DFT results

- Ta4W5Mo4 (C2/m): r2SCAN volume of the unit cell 425.1 Å³, number of formula units Z 2
- C15 LaPt2: r2SCAN+rVV10 unit cell volume (24 atoms) 472.0 Å³, volume per atom 19.67 Å³
- A15 Ti3Ir: HSE06 volume of the unit cell 123.7 Å³, number of formula units Z 2
- K2AgVSe4 (Fddd): SevenNet-0 (machine-learned potential) cell volume V 1952 Å³, number of formula units Z 8, volume per atom 30.50 Å³